| compound | space group | case | functional | remark | result |
|---|---|---|---|---|---|
| LaPt<sub>2</sub>B | #180 | (11-21) face, outermost layer B, subsurface Pt | r2SCAN | - | work function Φ 3.47 eV |
| C15 TiCr<sub>2</sub> | - | calcium on the titanium site, on 1 of 8 sublattice sites | PBEsol+DMFT | - | largest long-lived d-shell local moment in the paramagnetic state 0.182 μB; highest instantaneous on-site magnetic moment of the d electrons 2.036 μB |
| ScTa<sub>5</sub> | #189 | 1 GPa | optB88-vdW | - | electronic DOS in a window of about ±0.2 eV centered on the Fermi energy 1.313 states/eV per atom; H − H(Cm) 61.82 meV per atom |
| MnFe<sub>3</sub>Co<sub>2</sub>Ni<sub>4</sub> | #25 | - | HSE06 | doubtful: it includes the strain energy of another functional's geometry | enthalpy of formation -0.09 eV atom⁻¹ |
| SnS<sub>2</sub>(0001) on a Zn<sub>2</sub>V<sub>2</sub>O<sub>7</sub>(021) substrate | - | - | r2SCAN+rVV10 | - | W<sub>sep</sub> 0.21 J m-2; smallest cross-interface atomic separation 2.79 Å; interface dipole (ID) -0.17 eV |
| Sn<sub>3</sub>AsTeSe | #11 | - | r2SCAN+rVV10 | - | V<sub>zz</sub>(As) -2.44 ×10²¹ V/m²; arsenic electric field gradient (EFG) asymmetry parameter 0.74; magnitude of C<sub>Q</sub>(As) 18.4 MHz; highest-frequency As NQR line 9.99 MHz; V<sub>zz</sub>(Te) 1.88 ×10²¹ V/m²; tellurium electric field gradient (EFG) asymmetry parameter 0.12 |
| zircon-type TbVO<sub>4</sub> | - | absolute temperature 300 K | r2SCAN | - | size of cubic forces relative to harmonic forces in per cent for classical thermal motion 14; four-phonon share of heat-carrying phonon scattering in per cent 6; percentage contribution of tunneling to thermal conductivity 4 |
| Mn3Fe3PdNi | Cmcm | - | PBEsol+DMFT | - | largest long-lived d-shell local moment in the paramagnetic state 3.283 μB; highest instantaneous on-site magnetic moment of the d electrons 3.504 μB |
| BaBON | #14 | - | r2SCAN | - | shear modulus G 32.5 GPa; modulus of elasticity 85.1 GPa; Poisson's ratio 0.31; density 4.96 g/cm3; bulk modulus B 69.9 GPa; Ranganathan–Ostoja-Starzewski anisotropy index 0.61 |
| Nb<sub>2</sub>CoAu | #123 | - | r2SCAN | - | net magnetic moment μ 0.00 μB per atom |
| LiPu4O12 | C2/m | - | r2SCAN | - | atomic volume 15.3 A^3/atom |
| SrHBr | P4/nmm | - | r2SCAN | - | V<sub>zz</sub>(Sr) 2.22 ×10²¹ V/m²; strontium electric field gradient (EFG) asymmetry parameter 0.00; magnitude of C<sub>Q</sub>(Sr) 16.4 MHz; highest-frequency Sr NQR line 2.73 MHz; V<sub>zz</sub>(H) -0.019 ×10²¹ V/m²; hydrogen electric field gradient (EFG) asymmetry parameter 0.00 |
| Na<sub>2</sub>Li<sub>2</sub>PtO<sub>4</sub> | #12 | - | mBEEF | doubtful: the cell isn't fully relaxed | electron band mass 2.08 m_0 |
| K<sub>2</sub>Cd(N<sub>3</sub>)<sub>4</sub> | #12 | mobile electrons | HSE06 + spin-orbit coupling | - | thermoelectric power (TEP) at 900 K with doping of 1e+18 per cubic centimetre -760 uV/K; thermoelectric power (TEP) at 900 K with doping of 1e+19 per cubic centimetre -562 uV/K; thermoelectric power (TEP) at 900 K with doping of 1e+20 per cubic centimetre -363 uV/K; thermoelectric power (TEP) at 900 K with doping of 1e+21 per cubic centimetre -157 uV/K |
| Pt<sub>15</sub>CuZn<sub>4</sub> | #123 | - | r2SCAN | - | electronic density of states N(E<sub>F</sub>) with SO coupling 0.85 per eV per atom; cohesive energy including spin-orbit coupling 4.64 eV atom⁻¹ |
| BaMn<sub>2</sub>(PO<sub>4</sub>)<sub>2</sub> | #148 | absolute temperature 600 K | r2SCAN+U | - | upper cut-off frequency enclosing 50% of the integrated spectral thermal conductivity κ(ω) 70 cm⁻¹; upper cut-off frequency enclosing 90% of the integrated spectral thermal conductivity κ(ω) 953 cm⁻¹ |